Within r2SCAN, HfSeI (100) [P42/mmc, tetragonal] is found to have an energy of hydrogen adsorption with the regularized-restored SCAN (r²SCAN) functional of -0.09 eV.